| Crystal | Symmetry | Theory | Result |
|---|---|---|---|
| triclinic V2O3F3 | P1 | r2SCAN+U | elastic stiffness C11 80.0 GPa; elastic stiffness C12 -35.7 GPa; elastic stiffness C13 14.5 GPa; elastic stiffness C22 83.9 GPa; elastic stiffness C23 27.2 GPa; elastic stiffness C33 131 GPa |
| chalcopyrite GaAlP2 | - | r2SCAN | elastic stiffness C11 140 GPa; elastic stiffness C12 64.0 GPa; elastic stiffness C13 64.1 GPa; elastic stiffness C33 140 GPa; elastic stiffness C44 69.6 GPa; elastic stiffness C66 69.3 GPa |
| monoclinic Ti3NbMn | C2/m | r2SCAN | elastic stiffness C11 228 GPa; elastic stiffness C12 99.7 GPa; elastic stiffness C13 108 GPa; elastic stiffness C22 256 GPa; elastic stiffness C23 103 GPa; elastic stiffness C33 202 GPa |
| orthorhombic Sc2Mg3Ni2 | Cmmm | r2SCAN | elastic stiffness C11 75.6 GPa; elastic stiffness C12 52.1 GPa; elastic stiffness C13 61.9 GPa; elastic stiffness C22 80.9 GPa; elastic stiffness C23 32.0 GPa; elastic stiffness C33 92.7 GPa |
| monoclinic Sn3Se4 | C2/m | r2SCAN+rVV10 | elastic stiffness C11 61.7 GPa; elastic stiffness C12 37.8 GPa; elastic stiffness C13 36.9 GPa; elastic stiffness C22 76.3 GPa; elastic stiffness C23 32.6 GPa; elastic stiffness C33 68.3 GPa |
| tetragonal NaBaAgGeS4 | I-4 | r2SCAN | elastic stiffness C16 4.0 GPa |
| tetragonal ScZr2Al | P4/mmm | r2SCAN | elastic stiffness C11 137 GPa; elastic stiffness C12 71.4 GPa; elastic stiffness C13 63.3 GPa; elastic stiffness C33 132 GPa; elastic stiffness C44 65.1 GPa; elastic stiffness C66 48.9 GPa |
| orthorhombic Ta6Mn5Fe | Immm | r2SCAN | elastic stiffness C11 388 GPa; elastic stiffness C12 141 GPa; elastic stiffness C13 204 GPa; elastic stiffness C22 464 GPa; elastic stiffness C23 142 GPa; elastic stiffness C33 389 GPa |
| trigonal Ba3Si6O12N2 | P-3 | r2SCAN | elastic stiffness C11 178 GPa; elastic stiffness C12 58.7 GPa; elastic stiffness C13 32.9 GPa; elastic stiffness C33 117 GPa; elastic stiffness C44 40.8 GPa; elastic stiffness C14 14.7 GPa |
| monoclinic In2Se | C2/m | r2SCAN+rVV10 | elastic stiffness C46 4.9 GPa |
| orthorhombic BaZnOSe | Cmcm | r2SCAN | elastic stiffness C11 121 GPa; elastic stiffness C12 49.6 GPa; elastic stiffness C13 17.0 GPa; elastic stiffness C22 84.5 GPa; elastic stiffness C23 27.7 GPa; elastic stiffness C33 138 GPa |
| monoclinic InSnTe3 | C2/m | r2SCAN+rVV10 | elastic stiffness C46 -2.8 GPa |